First-principles data

compound  space group  functional  TM transmittance of the wire-grid polarizer at 365 nm [%]
SnPbAg6Ge6Si2P12  Cm  Meep, on r2SCAN with the gap of HSE06  58